r²SCAN predicts that the (120) facet of βII-Li2O4SiZn (outermost layer Li, subsurface O, Zn, half a plane of O and LiO, from the bulk band edges) has a surface electron affinity of 1.63 eV.
HSE06 predicts that the (01-12) facet of F12OTl2Zr3 (#166) (outermost layer Tl2F2, subsurface 2 F, Zr, F, TlF2 and F, from the bulk band edges) has a surface electron affinity of 1.57 eV.
HISS predicts that Co substituting for Ga (6-fold site) in a sheet of Ga2S3 (1 in 16) (remark: doubtful) has an electron affinity of 4.43 eV.
r2SCAN+U predicts that the (10-11) facet of As2CoO6 (#162) (outermost layer half a plane of Co, subsurface O, from the bulk band edges) has a surface electron affinity of 5.16 eV.
r²SCAN predicts that the (010) facet of O6PSrV (#14) (outermost layer O, subsurface Sr, O and O, from the bulk band edges) has a surface electron affinity of 4.15 eV.
r²SCAN gives the (010) facet of wolframite-type O4ScTa (outermost layer 2 O, subsurface Sc, from the bulk band edges) a surface electron affinity of 2.70 eV.
HSE06 gives the (010) facet of O5Ti2Y (#59) (outermost layer O, subsurface Ti, from the bulk band edges) a surface electron affinity of 1.96 eV.
HSE06 gives the (001) facet of C4H14CdCl4N2 (#14) (outermost layer H (out of HCl), subsurface Cl (out of HCl) and H, from the bulk band edges) a surface electron affinity of 2.74 eV.
HSE06 gives the (210) facet of γ-Li3O4P (outermost layer Li, subsurface O and Li, from the bulk band edges) a surface electron affinity of -0.71 eV.
r²SCAN gives the (201) facet of tetragonal CoH5Mg2 (outermost layer 2 H (out of CoH4), subsurface half a plane of Mg2H2, CoH2 (out of CoH4) and 2 Mg, from the bulk band edges) a surface electron affinity of 3.19 eV.
r²SCAN gives the (20-1) surface of K4Ti3S14 (C2/c) (ending in half a plane of K2S4 over S, Ti, S, S, S, K, S, Ti, S, K, S, S, S, Ti, S, K2S4 and S, from the bulk band edges) a surface electron affinity of 3.52 eV.
r²SCAN gives the (110) facet of BBaLaS4 (#11) (outermost layer B, subsurface half a plane of S and S, from the bulk band edges) a surface electron affinity of 3.49 eV.
HSE06 gives the (010) facet of O3SrZr (#62) (outermost layer O, subsurface Zr, from the bulk band edges) a surface electron affinity of 1.29 eV.
HSE06 predicts that the (011) surface of Al2(B3O7)(OH) (Pnma) (ending in Al over H, from the bulk band edges) has a surface electron affinity of 2.32 eV.
r²SCAN predicts that the (11-20) surface of Zn3GaAlSe6 (R3) (ending in GaAlSe3 over Zn2Se3, from the bulk band edges) has a surface electron affinity of 4.31 eV.
HSE06 predicts that the (010) facet of MgS4Ta2 (#44) (outermost layer Mg, subsurface 2 S, from the bulk band edges) has a surface electron affinity of 3.32 eV.
r2SCAN+U predicts that the (1-10) facet of Ba2MoO6Y (#2) (outermost layer O, subsurface YMoO2, from the bulk band edges) has a surface electron affinity of 3.15 eV.
HSE06 gives the (100) facet of orthorhombic Br3CsPb (outermost layer Br, subsurface Cs, from the bulk band edges) a surface electron affinity of 2.94 eV.
HSEsol predicts that a neutral vacant iodine site (next to 1 Mg and 2 V) in a sheet of I4MgV (36-atom cell) has an electron affinity of 3.04 eV.
HSE06 gives the (100) surface of Cu2TiS3 (C2/m) (ending in Cu over S, from the bulk band edges) a surface electron affinity of 4.23 eV.
HSE06 gives the (001) facet of CdMg30O32Zn (#123) (outermost layer Mg7CdO8, subsurface Mg8O7, from the bulk band edges) a surface electron affinity of -0.03 eV.
HSE06 predicts that the (0001) facet of Al3Ba3P5 (#167) (outermost layer 3 Ba, subsurface 3 P, from the bulk band edges) has a surface electron affinity of 1.70 eV.
HSE06 predicts that the (101) facet of S4SnSr3 (#139) (outermost layer half a plane of SnS, subsurface SrS, from the bulk band edges) has a surface electron affinity of 3.01 eV.
r²SCAN predicts that a 2D sheet of MgSSeSn (+2.25% biaxial strain in its plane) (remark: doubtful) has an electron affinity of 4.31 eV.
HSE06 gives the (100) facet of F5OSn2 (#12) (outermost layer F, subsurface F and F, from the bulk band edges) a surface electron affinity of 5.76 eV.
r²SCAN gives the (11-20) facet of beta-N4Si3 (outermost layer half a plane of N, subsurface Si, from the bulk band edges) a surface electron affinity of 1.06 eV. When N4Si3 (amorphous) is measured, the surface electron affinity is 2.1 eV.
r²SCAN gives the (110) facet of Gd3NbO7 (#63) (outermost layer half a plane of O, subsurface 2 O and Gd, from the bulk band edges) a surface electron affinity of 2.88 eV.
HSE06 predicts that the (110) facet of O7Sr2Ta2 (#63) (outermost layer half a plane of O, subsurface Ta, 2 O, Ta, 2 O and Sr, from the bulk band edges) has a surface electron affinity of 2.35 eV.
r²SCAN gives the (101) facet of natisite-type GeNa2O5Ti (outermost layer half a plane of Na, subsurface 2 O, from the bulk band edges) a surface electron affinity of 1.96 eV.
HSE06 gives substitutional fluorine on the oxygen site (next to 2 Ge and 1 Pd) in a sheet of GeO6Pd2 (1 in 30) an electron affinity of 5.93 eV.
r²SCAN gives the (20-1) surface of Cu2Ga2TeS3 (C2) (ending in Cu over S, from the bulk band edges) a surface electron affinity of 4.15 eV.
r²SCAN gives the (20-1) surface of Cu2Al2TeS3 (C2) (ending in S over Al, from the bulk band edges) a surface electron affinity of 3.93 eV.